Calculated properties

* Ca8Al3 in P-1: r2SCAN meta-GGA energy above hull 0.0 meV/atom, cohesive energy 2.68 eV/atom, states at Fermi level 0.34 per eV per atom, unenhanced Sommerfeld coefficient 8.8 mJ/(mol K²), density 1.89 g/cm³
* Ag2IrO4 in C2/m: r2SCAN meta-GGA energy above hull 2 meV/atom, cohesive energy 3.96 eV/atom, states at Fermi level 0.44 per eV per atom, unenhanced Sommerfeld coefficient 7.28 mJ/(mol K²), density 8.80 g/cm³, formation energy with spin-orbit coupling -0.517 eV/atom
* Y6Cu2C in P21/c: r2SCAN meta-GGA energy above hull 19 meV/atom, cohesive energy 4.69 eV/atom, states at Fermi level 1.05 per eV per atom, unenhanced Sommerfeld coefficient 22.23 mJ/(mol K²), density 5.03 g/cm³
* AgCoSe4 in P2/m: r2SCAN meta-GGA energy above hull 49 meV/atom, cohesive energy 3.11 eV/atom, states at Fermi level 0.20 per eV per atom, unenhanced Sommerfeld coefficient 2.88 mJ/(mol K²), density 6.45 g/cm³
* TaVRu in P4/nmm: r2SCAN meta-GGA energy above hull 56 meV/atom, cohesive energy 6.64 eV/atom, states at Fermi level 0.57 per eV per atom, unenhanced Sommerfeld coefficient 4.02 mJ/(mol K²), density 12.34 g/cm³, formation energy with spin-orbit coupling -0.337 eV/atom
* Zr2CO in C2/c: r2SCAN meta-GGA energy above hull 45 meV/atom, cohesive energy 7.41 eV/atom, states at Fermi level 0.30 per eV per atom, unenhanced Sommerfeld coefficient 2.80 mJ/(mol K²), density 6.92 g/cm³
* Zn3BeAl8O16 in I-42d: r2SCAN, harmonic, at constant volume harmonic heat capacity at 298 K by r2SCAN 459 J/(mol K)
* Ti3PtC2 in P63/mmc, element: Pt, at: M: r2SCAN, harmonic ratio of the lowest phonon gap's upper edge to its lower (1 if there is no gap) by r2SCAN 1.31, zero-point energy by r2SCAN 66.3 meV per atom, vibrational entropy at 298 K by r2SCAN 123.6 J/(mol K), lowest phonon at M (negative if imaginary) by r2SCAN 58 cm⁻¹, mean frequency of Pt's vibrations by r2SCAN 77 cm⁻¹, mean force constant of Pt by r2SCAN 79 N/m